Simulation summary

Calculations on ilmenite NaBiO3 (R-3) (donors: 10, acceptors: 10, bias: 0.3) with Kwant, on bands from r²SCAN with spin-orbit coupling (remark: or more, for an indirect gap, without phonons) yield a zero-bias tunneling resistance of 5 log₁₀ of Ω cm².
Calculations on orthorhombic Au2LaSi (Cmcm) with r2SCAN meta-GGA yield a volume per atom of 20.9 A^3/atom.
With optB88-vdW+U, we obtain for orthorhombic CrGaS3 (Cmc21) a largest atomic spin magnetic moment of 3.074 Bohr magnetons.
Calculations on triclinic BaLa3O12Ti4 (P1) with HSE06 hybrid DFT yield a maximum magnitude of the atomic-sphere moment μ(Ti) of 0.66 Bohr magnetons.
Calculations on rhombohedral BiCrO3 (R-3c) with r²SCAN+U yield a size of the spin moment per chromium atom with spin-orbit interaction included of 2.39 Bohr magnetons.
With r²SCAN shifted to the HSE06 gap, we obtain for triclinic AcCuO6Os (P1) a calculated offset of the absorption onset above the band gap of 0.00 eV, a lowest photon energy with direct absorption coefficient α_dir ≥ 10 μm⁻¹ of 1.45 eV, an optical absorption coefficient for vertical transitions at a wavelength of 589 nm of 21 per μm and an ideal solar cell efficiency for a 0.5 μm thick absorber with direct absorption only of 32.7 %.
Calculations on trigonal Ge2O7Tl6 (P-3) with r2SCAN meta-GGA yield a closest Ge–O contact distance of 1.74 Å and a closest Tl–O contact distance of 2.42 Å.
Calculations on Rb2NbBr6 (I4/mmm) with r²SCAN+rVV10 yield a volume per atom of 32.2 A^3/atom.
Calculations on monoclinic C6Co3Lu2Sc (C2) with N12 yield a ΔE_f of -0.33 eV atom⁻¹.
Calculations on Mg2CrH6 (Fm-3m) with r2SCAN meta-GGA yield a volume per atom of 8.0 A^3/atom.
With r2SCAN meta-GGA, we obtain for orthorhombic As2Co2Ni3 (Ibam) a number of 3d electrons per cobalt atom in filled states of 7.9, a barycentre of the filled part of the Co 3d band referenced to the Fermi energy of -2.15 eV, a number of 3d electrons per nickel atom in filled states of 8.9, a barycentre of the filled part of the Ni 3d band referenced to the Fermi energy of -1.99 eV, a number of 4s electrons per arsenic atom in filled states of 1.6 and a barycentre of the filled part of the As 4s band referenced to the Fermi energy of -12.98 eV.
With a dielectric-dependent hybrid with spin–orbit coupling, we obtain for the SrxPb1−xTiO3 (x = 0.5)/CaZrxTi1−xO3 (x = 0.5) heterojunction, coherently strained to (001)-oriented K0.5Na0.5TaO3 (remark: this method failed a lab check: barrier for electrons) a conduction band lineup (CaZr0.5Ti0.5O3 measured from Sr0.5Pb0.5TiO3) of 0.974 eV.
Calculations on TiMo (Cmmm) with r2SCAN meta-GGA yield an average Bader volume per Ti atom of 11.8 Å3 and an average Bader volume per Mo atom of 20.2 Å3.
Calculations on monoclinic C11H13CuNO6 (P21) with r²SCAN+rVV10 yield a saturation magnetization of 0.039 T.
Calculations on monoclinic LaN6Y5 (C2/m) with r2SCAN meta-GGA yield an electron effective mass of 0.24 m_0.
With r2SCAN meta-GGA, we obtain for tetragonal Ca4PSn (P4/mmm) an E_above_hull of 64 meV/atom, a cohesive energy of 3.38 eV atom⁻¹, a ρ of 2.78 g/cm3 and a spin-orbit-corrected formation energy per atom of -0.883 eV atom⁻¹.
Calculations on tetragonal Pt2Si with PET-OMat-S (machine-learned potential) (remark: without LO-TO splitting) yield a top zone-centre optical mode of 324 cm^-1.
With CAM-B3LYP, we obtain for rhombohedral CdGaSSb (R3m) a calculated energy gap of 3.39 eV.
Calculations on tetragonal AsCo2Ni9 (P4/mmm) (-2.4% (001) biaxial strain, out-of-plane dimension fixed) with r2SCAN meta-GGA yield an electronic density of states near the Fermi level (within about 0.4 eV) of 0.936 states/eV per atom, a spin polarization around the Fermi energy of -65.00 % and a largest atomic spin magnetic moment of 1.980 Bohr magnetons.
Calculations on ilmenite-type MgO3Sn with derived from AFQMC on cohesion (with the RPA's size correction) yield an electron correlation contribution to the cohesive energy of 1.98 eV atom⁻¹.
Calculations on rhombohedral Co2LaSi (R-3m) with r2SCAN meta-GGA yield a ρ of 6.38 g/cm3.
Calculations on trigonal BaMnO6Rh (P312) (for T = 300 K) with r2SCAN meta-GGA yield a phonon thermal conductivity along the a axis of 6.4 W m-1 K-1, a lattice thermal conductivity κ_l in the b direction of 6.4 W m-1 K-1 and a κ_L along c of 3.1 W m-1 K-1.
Calculations on tetragonal CaCuPtSi2 (I-4m2) with MACE-MPA-0 (machine-learned potential) yield a lowest optical phonon frequency at Γ (imaginary shown as negative) of 77.78 cm^-1.
With r2SCAN meta-GGA, we obtain for wurtzite InSb (shear strain of +5.4% between the [1-100] and [0001] directions) an average distance from each atom to its closest neighbor of 2.826 Å, a shortest In–X distance (X in the first shell) of 2.824 Å and a first-shell In bond distance (max.) of 2.853 Å.
With r²SCAN with spin–orbit coupling, we obtain for holes in VBO4 (I-4) a max. power factor/τ (T = 300 K) of 28 ×10¹⁰ W/(m K² s), a max. power factor/τ (T = 600 K) of 49 ×10¹⁰ W/(m K² s) and a max. power factor/τ (T = 900 K) of 57 ×10¹⁰ W/(m K² s).
Calculations on rhombohedral Ba4Nb2O12W (R3m) with r2SCAN meta-GGA yield a most intense Raman peak of 766 cm^-1, a percentage contribution of the strongest mode to the total integrated Raman intensity of 24, an absolute Raman scattering efficiency of the strongest line of 320 ×10⁻⁹ per cm per sr, a Raman scattering efficiency dS/dΩ summed over all modes of 1300 ×10⁻⁹ per cm per sr and a directionally averaged high-frequency permittivity of 4.60.
Calculations on SrLuAgTe3 (Cmcm) with an optimally tuned hybrid (PBE-based) yield a SR exact-exchange weight from optimal tuning of 35.6 % and a Wannier function spread (tuning orbital) of 3.07 Å².
Calculations on MgIn2IrO6 (R3) with r2SCAN meta-GGA yield a shear modulus of 69.5 GPa, a Young's modulus of elasticity of 183 GPa, a Poisson's ratio (μ) of 0.32, a ρ of 7.76 g/cm3, an inverse volume compressibility of 162 GPa and a universal anisotropy index A^U of 0.26.
Calculations on trigonal As3O8Tl (P-3) with r2SCAN meta-GGA yield a closest As–O contact distance of 1.63 Å and a closest Tl–O contact distance of 2.98 Å.
Calculations on the (0001) face of cubic Au (Fm-3m) (film thickness 9.8 Å) with r2SCAN meta-GGA yield an electronic density of states near the Fermi level (within about 0.2 eV) of 0.292 states/eV per atom.
With r²SCAN shifted to the HSE06 gap, we obtain for monoclinic Cs2F6K3Tl (C2/m) a lowest photon energy with direct absorption coefficient α_dir ≥ 1 μm⁻¹ of 5.39 eV, a calculated offset of the absorption onset above the band gap of 0.02 eV, a lowest photon energy with direct absorption coefficient α_dir ≥ 10 μm⁻¹ of 5.39 eV, an optical absorption coefficient for vertical transitions at a wavelength of 589 nm of 0.00 per μm and an ideal solar cell efficiency for a 0.5 μm thick absorber with direct absorption only of 0.0 %.
With r²SCAN+rVV10, we obtain for C7H7NO3 (P-1) a C45 of -9.1 GPa, a C46 of 0.8 GPa and a C56 of -3.2 GPa.